[DFT-HSE06] Bi₂Li₄Ba (space group R3̄m, #166): volume of the unit cell (hexagonal axes) = 543.4 Å³, number of formula units Z = 3
[DFT-r2SCAN] Pt₄Si₇ (space group R3̄m, #166): unit-cell volume (hexagonal axes) = 1053 Å³, number of formula units Z = 6
[rev-vdW-DF2] TaON (space group Pca21): volume of the unit cell = 125.5 Å³, number of atoms in the cell = 12
[PBEsol+D3] KRbCl2F2 (space group Cmcm): unit cell volume = 542.0 Å³, number of atoms in the cell = 24, volume per atom = 22.58 Å³
[DFT-r2SCAN] PtCu₂Si (space group Cmcm, #63): unit cell volume = 207.8 Å³, number of formula units Z = 4
[r2SCAN+rVV10] NpBaRbS₄ (space group I4mm, #107): unit cell volume = 425.2 Å³, number of formula units Z = 2
[vdW-DF-cx] EuGe2-type CaSi2 (space group P-3m1): unit-cell volume (3 atoms) = 62.94 Å³
[DFT-r2SCAN] GaTiMgB₃ (space group P3̄m1, #164): unit cell volume (Z = 2) = 133.3 Å³, volume per atom = 11.11 Å³
[PET-MAD-S 1.6 (machine-learned potential)] ThCr2Si2-type BaRu2As2 (space group I4/mmm): volume of the conventional unit cell (10 atoms) = 214.8 Å³, volume per atom = 21.48 Å³
[DFT-r2SCAN] CoFeSi (space group P3̄m1, #164): unit cell volume (Z = 2) = 64.08 Å³, volume per atom = 10.68 Å³
[PET-MAD-S 1.6 (machine-learned potential)] InSc₂LuN (space group P4/mmm, #123): conventional cell volume (Z = 1) = 93.12 Å³
[DFT-r2SCAN] GaAl₃Pd₄ (space group R3, #146): unit cell volume (hexagonal axes) = 347.3 Å³, number of formula units Z = 3
[DFT-PBEsol] Ca₃PF₃ (space group Pm3̄m, #221): unit cell volume (7 atoms) = 142.9 Å³
[PET-OMat-S+D3(BJ) (machine-learned potential)] In₂Bi₂Sr₃BaS₁₀ (space group Cm, #8): volume of the conventional unit cell = 906.8 Å³, number of formula units Z = 2, volume per atom = 25.19 Å³
[DFT-HSE06] CaSrBa₂Se₃S (space group Pm, #6): volume of the unit cell = 252.0 Å³, number of formula units Z = 1
[DFT-r2SCAN] Ga₇InGd₂₄O₄₈ (space group Cm, #8): cell volume (160 atoms) = 2229 Å³
[DFT-HSE06] Pt₃Ag₂IrMo₂ (space group Pmm2, #25): cell volume = 122.4 Å³, number of atoms in the cell = 8, volume per atom = 15.30 Å³
[DFT-r2SCAN] HfTiTaN3 (space group I4mm): cell volume V (Z = 2) = 128.7 Å³
[MACE-MPA-0 (machine-learned potential)] PdPtAg10 (space group C2/m): unit-cell volume (Z = 2) = 419.5 Å³
[DFT-r2SCAN] GaPr₂ (space group Pnma, #62): volume of the conventional unit cell (12 atoms) = 347.4 Å³, volume per atom = 28.95 Å³
[DFT-HSE06] Zr₃Al₄O₁₂ (space group R3̄, #148): unit cell volume (hexagonal axes) = 595.1 Å³, number of formula units Z = 3, volume per atom = 10.44 Å³
[DFT-PBEsol] BaTiPt4 (space group F-43m): unit cell volume (24 atoms) = 444.5 Å³
[PET-OMat-S (machine-learned potential)] TiBaN₂ (space group P4/nmm, #129): unit cell volume = 130.8 Å³, number of formula units Z = 2, volume per atom = 16.35 Å³
[MS1] ScRhPtZn (space group F-43m): volume of the unit cell = 241.6 Å³, number of atoms in the cell = 16, volume per atom = 15.10 Å³
[r2SCAN+rVV10] Cu₂NS₄ (space group Pca2₁, #29): unit cell volume = 941.4 Å³, number of formula units Z = 8
[r2SCANh] Cu17AuIn9Ga9O36 (space group P3m1): unit cell volume = 881.3 Å³, number of atoms in the cell = 72, volume per atom = 12.24 Å³
[rev-vdW-DF2] PdBrCl (space group Cc, #9): volume of the conventional unit cell (12 atoms) = 301.5 Å³
[DFT-r2SCAN] ScSr₂SbO₆ (space group C2/m, #12): unit cell volume = 260.7 Å³, number of atoms in the cell = 20
[WC] CdNa₂Cl₄ (space group Cmmm, #65): conventional cell volume = 352.9 Å³, number of atoms in the cell = 14
[SevenNet-0 (machine-learned potential)] Al₃Ga₂P₃As₂ (space group Cm, #8): cell volume = 436.3 Å³, number of formula units Z = 2
[DFT-r2SCAN] Nb3Mo2Ru (space group P4/mmm): unit-cell volume = 98.40 Å³, number of atoms in the cell = 6
[DFT (LDA)] SrCd2As2 (space group P-3m1): cell volume = 120.8 Å³, number of atoms in the cell = 5